Computed values

At the DFT (r2SCAN) level, the (11-20) surface of MgNH (space group P6/m) (ending in 2 H over MgNH) shows a surface energy γ of 0.56 J m-2.